Calculations on trigonal RhPd2Al3 (#164) with r²SCAN yield a hull distance of 64 meV per atom, a cohesive energy of 5.01 eV atom⁻¹, a N(E_F) of 0.42 per eV per atom, a bare Sommerfeld coefficient of 5.94 mJ/(mol K²) and a mass density of 7.90 g/cm3.

With r²SCAN, we obtain for La2ScPt4Ge3 (P-4m2) a hull distance of 76 meV per atom, a cohesive energy of 5.71 eV atom⁻¹, a N(E_F) of 0.78 per eV per atom, a bare Sommerfeld coefficient of 18.4 mJ/(mol K²), a mass density of 10.91 g/cm3 and a spin-orbit-corrected formation energy per atom of -1.075 eV atom⁻¹.

Calculations on tetragonal V5Ir4Pd (#123) with r²SCAN yield a hull distance of 66 meV per atom, a cohesive energy of 6.09 eV atom⁻¹, a N(E_F) of 0.94 per eV per atom, a bare Sommerfeld coefficient of 22.1 mJ/(mol K²), a mass density of 13.63 g/cm3 and a spin-orbit-corrected formation energy per atom of -0.493 eV atom⁻¹.

With r2SCAN+U, we obtain for orthorhombic MnNpO4 (#65) a hull distance of 9 meV per atom, a N(E_F) of 0.05 per eV per atom, a bare Sommerfeld coefficient of 0.72 mJ/(mol K²), a mass density of 7.71 g/cm3 and a spin-orbit-corrected formation energy per atom of -2.864 eV atom⁻¹.

With r²SCAN, we obtain for tetragonal ScRu2Si2 (#139) a hull distance of 26 meV per atom, a cohesive energy of 6.04 eV atom⁻¹, a N(E_F) of 0.48 per eV per atom, a bare Sommerfeld coefficient of 5.70 mJ/(mol K²) and a mass density of 6.43 g/cm3.

With r²SCAN, we obtain for orthorhombic Ti3MoZn (#63) a hull distance of 29 meV per atom, a cohesive energy of 4.37 eV atom⁻¹, a N(E_F) of 0.75 per eV per atom, a bare Sommerfeld coefficient of 8.80 mJ/(mol K²) and a mass density of 6.42 g/cm3.

With r²SCAN, we obtain for orthorhombic Fe6NiIr (#65) a hull distance of 21 meV per atom, a cohesive energy of 5.07 eV atom⁻¹, a N(E_F) of 0.51 per eV per atom, a bare Sommerfeld coefficient of 9.52 mJ/(mol K²), a mass density of 9.96 g/cm3 and a spin-orbit-corrected formation energy per atom of -0.095 eV atom⁻¹.

With r²SCAN, we obtain for monoclinic Ta4V2Ge3C3 (#15) a hull distance of 14 meV per atom, a cohesive energy of 6.83 eV atom⁻¹, a N(E_F) of 0.37 per eV per atom, a bare Sommerfeld coefficient of 10.4 mJ/(mol K²), a mass density of 11.18 g/cm3 and a spin-orbit-corrected formation energy per atom of -0.528 eV atom⁻¹.

Calculations on orthorhombic BaLaMnSe3 (#63) with r2SCAN+rVV10 yield a hull distance of 105 meV per atom, a cohesive energy of 4.85 eV atom⁻¹, a N(E_F) of 0.41 per eV per atom, a bare Sommerfeld coefficient of 5.82 mJ/(mol K²) and a mass density of 5.55 g/cm3.

Calculations on tetragonal Ca2Pd5Ge2 (#123) with r²SCAN yield a hull distance of 42 meV per atom, a cohesive energy of 4.31 eV atom⁻¹, a N(E_F) of 0.50 per eV per atom, a bare Sommerfeld coefficient of 10.53 mJ/(mol K²) and a mass density of 7.78 g/cm3.

Calculations on tetragonal Ni15AlSi4 (#123) with r²SCAN yield a hull distance of 0.0 meV per atom, a cohesive energy of 5.04 eV atom⁻¹, a N(E_F) of 0.54 per eV per atom, a bare Sommerfeld coefficient of 25.2 mJ/(mol K²) and a mass density of 8.06 g/cm3.

Calculations on rhombohedral Ni3Zn3Ga (#166) with r²SCAN yield a hull distance of 46 meV per atom, a cohesive energy of 3.28 eV atom⁻¹, a N(E_F) of 0.34 per eV per atom, a bare Sommerfeld coefficient of 5.60 mJ/(mol K²) and a mass density of 8.11 g/cm3.